DFT results

PET-MAD-S 1.6 (machine-learned potential) run on cubic LiPb2O6I (space group Fm-3m) finished: volume of the unit cell = 513.8 Å³, number of formula units Z = 4
r²SCAN+rVV10 run on triclinic ScAsS4 (space group P-1) finished: volume of the unit cell = 273.2 Å³, number of formula units Z = 2
GGA-PBEsol run on cubic K2CuBiBr6 (space group Fm-3m) finished: volume of the unit cell = 1309 Å³, number of atoms in the cell = 40
r²SCAN+rVV10 run on tetragonal HfSb2 (space group P4/nmm) finished: volume of the unit cell = 143.5 Å³, number of formula units Z = 2
r2SCAN meta-GGA run on orthorhombic CaMg6Al (space group Amm2) finished: volume of the unit cell (16 atoms) = 377.1 Å³
GGA-PBEsol run on orthorhombic Ti2CoIrGe2 (space group Pmc2_1) finished: volume of the unit cell (12 atoms) = 170.3 Å³
PBE+D3 run on hexagonal Sc5Ge3 (space group P6_3/mcm) finished: volume of the unit cell = 311.7 Å³, number of atoms in the cell = 16
DFT-LDA run on trigonal YLaAl2O6 (space group P-3m1) finished: volume of the unit cell = 122.2 Å³, number of atoms in the cell = 10
r2SCAN meta-GGA run on monoclinic MgCd4HgSeS5 (space group Cm) finished: volume of the unit cell (24 atoms) = 615.7 Å³
MS2 run on tetragonal BiOI (space group P4/nmm) finished: volume of the unit cell = 153.6 Å³, number of atoms in the cell = 6
r2SCAN meta-GGA run on Nb4AsN3 (space group C2) finished: volume of the unit cell (Z = 2) = 202.6 Å³
GGA-PBE run on MgAuGa (space group P63/mmc) finished: volume of the unit cell = 110.1 Å³, number of formula units Z = 2
PET-OMAD-S (machine-learned potential) run on Hg3S2Te (space group P3m1) finished: volume of the unit cell (6 atoms) = 169.2 Å³
r2SCAN meta-GGA run on tetragonal SrCuSn3 (space group I4mm) finished: volume of the unit cell = 259.0 Å³, number of atoms in the cell = 10, volume per atom = 25.90 Å³
r²SCAN+U run on monoclinic SrV2O6 (space group C2/c) finished: volume of the unit cell (Z = 4) = 636.1 Å³, volume per atom = 17.67 Å³
MACE-MPA-0 (machine-learned potential) run on tetragonal AgGaI4 (space group I-4) finished: volume of the unit cell (Z = 2) = 541.0 Å³
PET-MAD-S 1.6 (machine-learned potential) run on HfTi3Si4 (space group Pmn21) finished: volume of the unit cell = 245.7 Å³, number of formula units Z = 2, volume per atom = 15.36 Å³
r2SCAN meta-GGA run on rhombohedral Tb2ThC2F2 (space group R-3m) finished: volume of the unit cell (hexagonal axes) = 342.5 Å³, number of atoms in the cell = 21
r2SCAN meta-GGA run on trigonal WSiC2 (space group P3m1) finished: volume of the unit cell (4 atoms) = 46.53 Å³
r²SCAN+rVV10 run on trigonal TlLaMgBr6 (space group P-31c) finished: volume of the unit cell (18 atoms) = 632.7 Å³, volume per atom = 35.15 Å³
GGA-PBEsol run on AgHF2 (space group P63/mmc) finished: volume of the unit cell (8 atoms) = 111.5 Å³, volume per atom = 13.93 Å³
r2SCAN meta-GGA run on CaCu2Zn2 (space group I4/mmm) finished: volume of the unit cell (Z = 4) = 347.8 Å³
r2SCAN meta-GGA run on Cu3Sb (space group Cmcm) finished: volume of the unit cell = 238.6 Å³, number of atoms in the cell = 16, volume per atom = 14.91 Å³
r2SCAN meta-GGA run on hexagonal ScRh6SiP3 (space group P-6) finished: volume of the unit cell (Z = 1) = 154.3 Å³